When Hf2CdC (space group Cmcm) is calculated with GGA-PBEsol, the unit cell volume is 265.9 Å³ and the number of atoms in the cell is 16.

When hexagonal CGaZr2 (space group P6_3/mmc) is calculated with WC, the unit cell volume (8 atoms) is 133.0 Å³ and the volume per atom is 16.62 Å³.